r²SCAN, harmonic, at constant volume run on Sr2La2O5 (C2/c) finished: harmonic heat capacity at 298 K by r2SCAN = 198.9 J/(mol K)
PBEsol+DMFT run on antiperovskite CuFe₃N finished: Sommerfeld coefficient γ = 214.95 mJ/(mol K²)